First-principles data

Q: What does DFT-r2SCAN give for Pb-substituted Ni₃Al₄ (3 of 32 Al sites) (remark: it fails the test of stability)?
A: The excess volume relative to the pure elements is -6.37 %, the enthalpy of formation from the elements is -0.5244 eV/atom and the signed distance to the convex hull of competing phases (negative if stable) is 0.1017 eV/atom.

Q: What does PBEsol+DMFT give for Co₂HfSc (#123)?
A: The electronic specific-heat coefficient γ is 15.412 mJ/(mol K²).

Task: estimate the PBEsol+DMFT result for rock-salt titanium nitride (TiN) (#225) ([001]–[110] shear strain: +3.6%).
Answer: electronic specific-heat coefficient γ 2.304 mJ/(mol K²)
When unstrained TiN (B1, Fm-3m) is measured, the Sommerfeld coefficient is 3.3 mJ/(mol K²) (low-temperature specific heat).

Task: estimate the PBEsol+DMFT result for PtS₈SnV₂ (#156).
Answer: electronic specific-heat coefficient γ 53.84 mJ/(mol K²)

Task: estimate the PBEsol+DMFT result for C₃Mo₂V₂ (#160) (pressure: 12 GPa).
Answer: electronic specific-heat coefficient γ 10.955 mJ/(mol K²)

Task: estimate the DFT-r2SCAN result for Au₂Sb (#12).
Answer: E_hull 49 meV/atom, atomisation energy per atom 3.11 eV per atom, DOS at the Fermi level 0.36 per eV per atom, bare Sommerfeld coefficient 2.55 mJ/(mol K²), mass per unit volume 13.03 g cm⁻³ and DFT+SOC formation energy 0.024 eV per atom

Task: estimate the DFT-r2SCAN result for Ag₄MgP₂ (#166).
Answer: E_hull 215 meV/atom, atomisation energy per atom 2.87 eV per atom, DOS at the Fermi level 0.03 per eV per atom, bare Sommerfeld coefficient 0.56 mJ/(mol K²) and mass per unit volume 6.99 g cm⁻³

Task: estimate the DFT-r2SCAN result for AgSiSr₂ (#11).
Answer: E_hull 57 meV/atom, atomisation energy per atom 3.14 eV per atom, DOS at the Fermi level 0.63 per eV per atom, bare Sommerfeld coefficient 5.96 mJ/(mol K²) and mass per unit volume 4.28 g cm⁻³

Task: estimate the r2SCAN+rVV10 result for amorphous Si48B29H23 at 2.258 g/cm³ (remark: a learned potential made the glass).
Answer: phonon contribution to the entropy at 300 K 1.59 k_B per atom and zero-point energy per atom 121 meV/atom

Task: estimate the DFT-r2SCAN result for CaMg₄Pd (#51).
Answer: E_hull 11 meV/atom, atomisation energy per atom 2.50 eV per atom, DOS at the Fermi level 0.48 per eV per atom, bare Sommerfeld coefficient 6.78 mJ/(mol K²) and mass per unit volume 2.87 g cm⁻³

Q: What does DFT-r2SCAN give for TaO₂ (tantalum dioxide) (#88)?
A: The vibrational contribution to the entropy at 50 K is 4.2 J/(mol K), the vibrational contribution to the entropy at 100 K is 15.3 J/(mol K), the vibrational contribution to the entropy at 200 K is 39.6 J/(mol K), the vibrational contribution to the entropy at 298 K is 60.3 J/(mol K), the vibrational contribution to the entropy at 600 K is 105.3 J/(mol K) and the vibrational contribution to the entropy at 1000 K is 141.6 J/(mol K).

Task: estimate the DFT-r2SCAN result for AuMg₂Ni₂Zn₅ (#127).
Answer: E_hull 97 meV/atom, atomisation energy per atom 2.56 eV per atom, DOS at the Fermi level 0.35 per eV per atom, bare Sommerfeld coefficient 8.2 mJ/(mol K²), mass per unit volume 7.81 g cm⁻³ and DFT+SOC formation energy -0.212 eV per atom

Q: What does r2SCAN+U give for Ba₂FeLuO₆ (#225)?
A: The vibrational contribution to the entropy at 50 K is 16 J/(mol K), the vibrational contribution to the entropy at 100 K is 62 J/(mol K), the vibrational contribution to the entropy at 200 K is 156 J/(mol K), the vibrational contribution to the entropy at 298 K is 232 J/(mol K), the vibrational contribution to the entropy at 600 K is 389 J/(mol K) and the vibrational contribution to the entropy at 1000 K is 512 J/(mol K).

Q: What does DFT-r2SCAN give for Rh2CrAl (P4/mmm)?
A: The E_hull is 6 meV/atom, the atomisation energy per atom is 5.15 eV per atom, the DOS at the Fermi level is 0.51 per eV per atom, the bare Sommerfeld coefficient is 4.84 mJ/(mol K²) and the mass per unit volume is 8.72 g cm⁻³.

Q: What does DFT-r2SCAN give for Al₃Ga₃Y₂ (#47)?
A: The E_hull is 72 meV/atom, the atomisation energy per atom is 3.92 eV per atom, the DOS at the Fermi level is 0.37 per eV per atom, the bare Sommerfeld coefficient is 6.96 mJ/(mol K²) and the mass per unit volume is 5.10 g cm⁻³.

Q: What does r2SCAN+rVV10 give for AuBaSb (#194)?
A: The E_hull is 0.0 meV/atom, the atomisation energy per atom is 4.01 eV per atom, the DOS at the Fermi level is 0.03 per eV per atom, the bare Sommerfeld coefficient is 0.21 mJ/(mol K²), the mass per unit volume is 8.23 g cm⁻³ and the DFT+SOC formation energy is -1.062 eV per atom.

Q: What does DFT-r2SCAN give for CuMg₃Pt₂ (#65)?
A: The E_hull is 57 meV/atom, the atomisation energy per atom is 4.02 eV per atom, the DOS at the Fermi level is 0.31 per eV per atom, the bare Sommerfeld coefficient is 4.32 mJ/(mol K²), the mass per unit volume is 9.45 g cm⁻³ and the DFT+SOC formation energy is -0.597 eV per atom.

Q: What does DFT-r2SCAN give for Al₅CrIr (#123)?
A: The E_hull is 81 meV/atom, the atomisation energy per atom is 4.52 eV per atom, the DOS at the Fermi level is 0.36 per eV per atom, the bare Sommerfeld coefficient is 6.02 mJ/(mol K²), the mass per unit volume is 5.65 g cm⁻³ and the DFT+SOC formation energy is -0.429 eV per atom.

Task: estimate the r2SCAN+rVV10 result for C₄H₁₂Cl₂FeO₄ (#14).
Answer: CV at 50 K 55 J/(mol K), CV at 100 K 117 J/(mol K), CV at 200 K 191 J/(mol K), CV at 298 K 246 J/(mol K), CV at 600 K 363 J/(mol K) and CV at 1000 K 444 J/(mol K)

Task: estimate the PBEsol+DMFT result for RuCo2Ni (Cm).
Answer: electronic specific-heat coefficient γ 34.792 mJ/(mol K²)

Q: What does DFT-r2SCAN give for HfMg₂Zn₆ (#71)?
A: The E_hull is 113 meV/atom, the atomisation energy per atom is 2.17 eV per atom, the DOS at the Fermi level is 0.33 per eV per atom, the bare Sommerfeld coefficient is 7.02 mJ/(mol K²), the mass per unit volume is 6.96 g cm⁻³ and the DFT+SOC formation energy is -0.101 eV per atom.

Task: estimate the DFT-r2SCAN result for AuBPt₃ (#12).
Answer: E_hull 0.0 meV/atom, atomisation energy per atom 5.54 eV per atom, DOS at the Fermi level 0.30 per eV per atom, bare Sommerfeld coefficient 3.55 mJ/(mol K²), mass per unit volume 18.12 g cm⁻³ and DFT+SOC formation energy -0.187 eV per atom

Task: estimate the PBEsol+DMFT result for CoGePtSi (#26).
Answer: electronic specific-heat coefficient γ 2.608 mJ/(mol K²)

Q: What does DFT-r2SCAN give for monoclinic hafnium molybdate (HfMo2O8) (#15)?
A: The vibrational contribution to the entropy at 50 K is 16 J/(mol K), the vibrational contribution to the entropy at 100 K is 57 J/(mol K), the vibrational contribution to the entropy at 200 K is 141 J/(mol K), the vibrational contribution to the entropy at 298 K is 212 J/(mol K), the vibrational contribution to the entropy at 600 K is 370 J/(mol K) and the vibrational contribution to the entropy at 1000 K is 502 J/(mol K).